According to r²SCAN, stannite-type Cu₂CdSnTe₄ has a conventional cell volume (Z = 2) of 484.0 Å³ and a volume per atom of 30.25 Å³.

According to r2SCAN+D3(BJ), HfSSe (space group Cm) has a conventional cell volume (Z = 8) of 569.5 Å³ and a volume per atom of 23.73 Å³.

At the r2SCAN+SOC level, PbSnSSe (space group R3m) shows a conventional cell volume (hexagonal axes, 24 atoms) of 653.3 Å³.

According to r2SCAN+D3(BJ), In3TeSeS (space group Cm) has a conventional cell volume (24 atoms) of 749.4 Å³ and a volume per atom of 31.23 Å³.